First-principles data

Within r2SCAN, NaSmS2 in R-3m is found to have a bulk over shear modulus of 1.51, a longitudinal sound speed of 4.60 km/s, a transverse sound speed of 2.73 km/s, a mean sound speed of 3.02 km/s, a Debye temperature of 313 K and a minimum lattice thermal conductivity of 0.68 W/(m K). BaPtTaO6 in P312 was studied in r2SCAN, where its mean Bader charge (Ba) equals 1.71 e, its mean Bader charge (Pt) equals 1.81 e, its mean Bader charge (Ta) equals 2.99 e and its mean Bader charge (O) equals -1.09 e. Cs3MoBr7 in Cm was studied in r²SCAN+U+rVV10, where its electron density of states mass equals 2.4 m_e, its effective density of conduction states at 300 K equals 9.4e+19 per cm³, its distance to the next conduction band of its spin equals 2.31 eV, its distance to the conduction bottom of the other spin equals 1.69 eV, its hole mass equals 3.4 m_e and its hole density of states mass equals 2.1 m_e. Within PBEsol, SrZnAgSn2 in I-4m2 is found to have a formation energy of -0.38 eV/atom.